1. monoclinic AsNb₂P (Cm): r2SCAN+rVV10 cell volume V 266.5 Å³, number of atoms in the cell 16, volume per atom 16.66 Å³
2. rhombohedral aluminum nitride (AlN) (R3m): PET-OMat-S+D3(BJ) (machine-learned potential) unit cell volume (hexagonal axes) 312.8 Å³, number of atoms in the cell 30
3. rhombohedral CrCsSe₂ (R3m): mBEEF unit cell volume (hexagonal axes, Z = 3) 322.9 Å³
4. rhombohedral AgCo₃NbTa (R3m): GGA-PBEsol unit cell volume (hexagonal axes) 242.1 Å³, number of formula units Z 3
5. Rb2KCu3Bi2 (R-3m): GGA-PBEsol unit cell volume (hexagonal axes) 730.0 Å³, number of formula units Z 3, volume per atom 30.42 Å³
6. monoclinic Ga₄SSe₃ (Pm): vdW-DF-cx volume of the unit cell (8 atoms) 189.8 Å³, volume per atom 23.72 Å³
7. FeB-type titanium monosilicide: GGA-PBEsol cell volume V 116.0 Å³, number of formula units Z 4
8. tetragonal AsSiTa (P4/nmm): r²SCAN unit-cell volume (6 atoms) 96.65 Å³
9. orthorhombic La₄PtRh₃ (Pmm2): r²SCAN unit cell volume (8 atoms) 192.2 Å³
10. tetragonal BiF₄K (I4₁/amd): HSE unit cell volume (24 atoms) 394.1 Å³, volume per atom 16.42 Å³
11. tetragonal Au₄Ta (I4/m): BLYP cell volume V (10 atoms) 188.6 Å³
12. Cs2TiGe3O9 (P63/m): r²SCAN volume of the conventional unit cell (Z = 2) 470.4 Å³, volume per atom 15.68 Å³
13. tetragonal GeS₄Sb₂ (I4̄m2): GGA-PBEsol cell volume (14 atoms) 312.7 Å³
14. hexagonal KO₁₂SeTeV₃ (P6₃): r²SCAN conventional cell volume (36 atoms) 510.5 Å³
15. tetragonal Cu₂GeS₄Sr (I4̄2m): r²SCAN conventional cell volume (Z = 2) 325.9 Å³, volume per atom 20.37 Å³
16. cubic silver (Ag) (Im3̄m): LAK volume of the conventional unit cell (2 atoms) 39.18 Å³
17. perovskite potassium tantalate: MACE-MPA-0 (machine-learned potential) conventional cell volume 65.48 Å³, number of atoms in the cell 5
18. monoclinic Se₄V₃ (C2/m): GGA-PBEsol unit-cell volume 240.1 Å³, number of atoms in the cell 14, volume per atom 17.15 Å³
19. Na8GdGa6Ge5O24(CH4)(BH4) (P2): r²SCAN unit cell volume 799.7 Å³, number of formula units Z 1
20. tetragonal O₆RuTaTi (P4₂nm): SOGGA conventional cell volume 194.3 Å³, number of formula units Z 2
21. monoclinic InMnNa₂Se₄ (P2/m): r²SCAN unit cell volume (Z = 1) 182.7 Å³
22. cubic FeLaO₆Ra₂ (Fm3̄m): GGA-PBEsol (remark: not the ground state) unit-cell volume (Z = 4) 593.7 Å³
23. monoclinic Co₃Sc₂Si₅ (C2/c): r²SCAN volume of the unit cell (40 atoms) 542.0 Å³, volume per atom 13.55 Å³
24. hexagonal titanium dioxide (TiO₂) (P6₄22): LDA unit-cell volume (9 atoms) 171.8 Å³